Simulation summary

r2SCAN+rVV10 predicts that moncheite (platinum ditelluride) (at 300 K) has a median phonon group velocity (heat-carrying modes, κ_max direction) of 1.6 km/s and a median phonon scattering time for heat-carrying modes in the direction of best heat conduction of 21 ps.